Sc3Co2Al4 (space group P-6), spins ferromagnetic by MS0 → energy of formation -0.54 eV per atom
RuCu2Al3 (space group P4/mmm) by PET-OMat-S (machine-learned potential) → energy of formation -0.42 eV per atom
ZnZrN2 (space group I41/amd) by r2SCAN → energy of formation -1.05 eV per atom
Pd4Cu3Te (space group Fmmm) by r2SCAN → energy of formation -0.15 eV per atom
SrMg4Rh2 (space group P42/mnm) by r2SCAN → energy of formation -0.32 eV per atom
Zn3In2S6 (space group P3m1) by r2SCAN → energy of formation -0.81 eV per atom
ordered Mg0.5Cd0.5Te (space group Amm2) by SOGGA → energy of formation -0.49 eV per atom
CsNaRuCl6 (space group C2) by r2SCAN+rVV10 → energy of formation -1.43 eV per atom
Nb3V7O20 (space group Cm) by r2SCAN → energy of formation -2.76 eV per atom
FePt3Ni12 (space group P4/mmm) by PBEsol → energy of formation -0.07 eV per atom
GaBr3 (space group P21/c) by PET-MAD (a learned potential that was trained on r2SCAN), at its own relaxed structure and not DFT's → energy of formation -0.94 eV per atom [lab value: GaBr3 (phase not stated): formation enthalpy -92.4 kcal/mol (298 K)]
ordered CaSnAs0.5P0.5 (space group P4mm) by HSE06 (remark: doubtful: it includes the strain energy of another functional's geometry) → energy of formation -0.78 eV per atom
AgAuZnSiSe4 (space group I-4) by LDA → energy of formation -0.16 eV per atom
Pt4AlSi3 (space group Pm) by r2SCAN → energy of formation -0.81 eV per atom
Sr2MoO4 (space group Immm) by r2SCAN+U → energy of formation -2.76 eV per atom
CsPdSe (space group P21/c) by r2SCANh → energy of formation -0.88 eV per atom
Nb2MoAl (space group Pm-3m) by MS1 → energy of formation -0.15 eV per atom
Ca3Fe2PbO9 (space group P-3m1) by r2SCAN+rVV10 → energy of formation -2.07 eV per atom
CuMg30NbO32 (space group P4/mmm) by r2SCAN → energy of formation -2.83 eV per atom
TaNi2Al (space group Fm-3m) by WC → energy of formation -0.49 eV per atom
ordered W0.5Mo0.5Co3 (space group P-6m2) by r2SCAN → energy of formation 0.10 eV per atom
K2NaAcBr6 (space group P21/c) by r2SCAN+rVV10 → energy of formation -2.07 eV per atom
KMn2HTe2 (space group P4/mmm) by r2SCAN+rVV10 → energy of formation -0.65 eV per atom
CaCu3V4O12 (space group R-3) by r2SCAN+U → energy of formation -2.11 eV per atom